First-principles data

[DFT (r2SCAN)] Ba₃La₂UN₆ (barium lanthanum uranium nitride) in C2/m: effective hole mass mh parallel to [101] = 0.62 m0, b-axis hole mass mh,b = 0.72 m0, m*h (2° off [101̄]) = 2.7 m0
[r2SCAN+rVV10] LiAuBr₂ (lithium gold bromide) in R3̄m: effective mass of holes in the a–b plane = 1.7 m0, hole effective mass along the c axis = 1.2 m0
[DFT (r2SCAN)] FrTaN₂ (francium tantalum nitride) in I4̄2d: effective mass of holes in the a–b plane = 0.59 m0, hole effective mass along the c axis = 0.60 m0
[r2SCAN+rVV10] Mn₂NbTe₃ (manganese niobium telluride) in P2₁/m: b-axis hole mass mh,b = 0.12 m0, hole effective mass along the c axis = 3.0 m0, effective hole mass mh along the reciprocal axis a* = 21 m0
[r2SCAN+rVV10] Ta₂UOS₆Cl₆ in P1̄: hole eff. mass (a direction) = 32 m0
[r2SCAN+U] InCrMo₂O₈ (indium chromium molybdenum oxide) in P3̄m1: effective mass of holes in the a–b plane = 11 m0, hole effective mass along the c axis = 2.8 m0
[DFT (r2SCAN)] SrB₂O₄ (strontium metaborate) in Pbcn: b-axis hole mass mh,b = 1.6 m0, hole eff. mass (a direction) = 6.3 m0, hole effective mass along the c axis = 11 m0
[r2SCAN+rVV10] K2NaPmBr6 in P21/c: hole effective mass at 13 degrees from the crystallographic c direction = 2.9 m0, b-axis hole mass mh,b = 7.2 m0, hole effective mass at 13° from the a* axis = 8.5 m0
[DFT (r2SCAN)] TlCaBiO4 in Imma: hole effective mass along the c axis = 2.0 m0, b-axis hole mass mh,b = 4.1 m0, hole eff. mass (a direction) = 5.9 m0
[DFT (r2SCAN)] SnLa₁₂Ge₄S₂₈ in P1: hole effective mass mh* at 8° from [100] = 3.4 m0, hole mass 22° off the ab-plane normal = 7.4 m0, effective mass of holes at 14° to the ac-plane normal = 12 m0
[r2SCAN+rVV10] CsBiSe₂ (cesium bismuth selenide) in R3̄m: effective mass of holes in the a–b plane = 0.80 m0, hole effective mass along the c axis = 2.1 m0
[r2SCAN+rVV10] Pb₂Cu₂Cl₇ (lead copper chloride) in C2/m: m*h (13° off [101̄]) = 2.3 m0, m*h (5° off [101]) = 4.9 m0, b-axis hole mass mh,b = 23 m0
[DFT (r2SCAN)] Tl₃V₅O₁₄ (thallium vanadium oxide) in P31m: effective mass of holes in the a–b plane = 4.6 m0, hole effective mass along the c axis = 1.2 m0
[DFT (r2SCAN)] RbTlB₂H₈ in R3̄m: effective mass of holes in the a–b plane = 1.5 m0, hole effective mass along the c axis = 1.1 m0
[r2SCAN+rVV10] Cs2CdGeS4 in Fddd: hole eff. mass (a direction) = 1.2 m0, hole effective mass along the c axis = 1.4 m0, b-axis hole mass mh,b = 6.1 m0
[r2SCAN+rVV10] AuPSe₄ in P1̄: effective mass of holes at 14° to the ac-plane normal = 1.0 m0, m*h (17° off [101̄]) = 1.6 m0, hole effective mass mh* at 26° from [100] = 3.0 m0